* cobalt(II) tetrachloroaluminate in C2/c: r2SCAN+U+rVV10 largest spin moment within a sphere 2.68 μB
* Fr2AmO4 in I4/mmm: DFT (r2SCAN) largest spin moment within a sphere 2.89 μB
* TcAg₂NaBr₈ in P2/m: r2SCAN+rVV10 largest spin moment within a sphere 2.13 μB
* NbCr₂Sr₃O₉ in P-3m1: r2SCAN+U largest spin moment within a sphere 2.00 μB